Computed values

Calculations on the Sb impurity in Cu at T = 850 K with r2SCAN yield a grain boundary segregation free energy of -0.685 eV, a most negative segregation energy of -1.09 eV and a solute misfit volume of 11.6 Å3.
Calculations on the B impurity in Al at T = 450 K with r2SCAN yield a grain boundary segregation free energy of -0.783 eV, a most negative segregation energy of -1.06 eV and a solute misfit volume of 10.8 Å3.
With r2SCAN, we obtain for the I impurity in Ru at T = 450 K a grain boundary segregation free energy of -1.461 eV, a most negative segregation energy of -1.673 eV and a solute misfit volume of 7.197 Å3.
Calculations on the S impurity in Ir at T = 650 K with r2SCAN yield a grain boundary segregation free energy of -1.686 eV, a most negative segregation energy of -2.052 eV and a solute misfit volume of 2.438 Å3.